Computed values

Within r2SCAN, tetragonal BaBi2Al4O12 [I4/m, No. 87] is found to have an electron DOS mass mde of 0.53 m₀, a conduction band effective density of states Nc at 300 K of 9.8e+18 per cm³, an E_CB2 − E_CB1 of 0.54 eV, a hole effective mass mh* of 2.6 m₀, a m*_DOS,h of 2.4 m₀ and a valence band effective density of states Nv at 300 K of 9.4e+19 per cm³. orthorhombic NaBaInS3 [Cmcm, No. 63] was studied in r²SCAN+rVV10, where its electron DOS mass mde equals 0.57 m₀, its conduction band effective density of states Nc at 300 K equals 1.1e+19 per cm³, its E_CB2 − E_CB1 equals 0.15 eV, its hole effective mass mh* equals 1.7 m₀, its m*_DOS,h equals 3.4 m₀ and its valence band effective density of states Nv at 300 K equals 1.6e+20 per cm³. Within r2SCAN, Y2O3 [R-3c] is found to have an electron DOS mass mde of 0.56 m₀, a conduction band effective density of states Nc at 300 K of 1e+19 per cm³, an E_CB2 − E_CB1 of 1.20 eV, a hole effective mass mh* of 3.2 m₀, a m*_DOS,h of 13 m₀ and a valence band effective density of states Nv at 300 K of 1.2e+21 per cm³. Within r²SCAN+U, orthorhombic CsCuNiF5 [Imma, No. 74] is found to have an electron DOS mass mde of 1.8 m₀, a conduction band effective density of states Nc at 300 K of 6.1e+19 per cm³, a gap to the next-higher conduction band in the same spin channel of 0.15 eV, an energy distance to the bottom of the conduction band of opposite spin of 2.45 eV, a hole effective mass mh* of 8.7 m₀ and a m*_DOS,h of 5.3 m₀. Within r2SCAN, Sr2YSbO6 [P21/c] is found to have an electron DOS mass mde of 0.45 m₀, a conduction band effective density of states Nc at 300 K of 7.6e+18 per cm³, an E_CB2 − E_CB1 of 0.10 eV, a hole effective mass mh* of 7.7 m₀, a m*_DOS,h of 15 m₀ and a valence band effective density of states Nv at 300 K of 1.4e+21 per cm³. monoclinic tetratitanium heptoxide [C2/m, No. 12] was studied in r²SCAN+U, where its electron DOS mass mde equals 3.4 m₀, its conduction band effective density of states Nc at 300 K equals 1.6e+20 per cm³, its gap to the next-higher conduction band in the same spin channel equals 0.11 eV, its hole effective mass mh* equals 7.2 m₀, its m*_DOS,h equals 14 m₀ and its valence band effective density of states Nv at 300 K equals 1.3e+21 per cm³. Within r²SCAN+U, orthorhombic copper manganite [Imma, No. 74] is found to have an electron DOS mass mde of 0.31 m₀, a conduction band effective density of states Nc at 300 K of 4.2e+18 per cm³, a gap to the next-higher conduction band in the same spin channel of 0.46 eV, an energy distance to the bottom of the conduction band of opposite spin of 1.30 eV, a hole effective mass mh* of 2.4 m₀ and a m*_DOS,h of 2.1 m₀. triclinic C6H16B10 [P-1, No. 2] was studied in r²SCAN+rVV10, where its electron DOS mass mde equals 2.5 m₀, its conduction band effective density of states Nc at 300 K equals 1e+20 per cm³, its E_CB2 − E_CB1 equals 0.13 eV, its hole effective mass mh* equals 19 m₀, its m*_DOS,h equals 11 m₀ and its valence band effective density of states Nv at 300 K equals 9.4e+20 per cm³.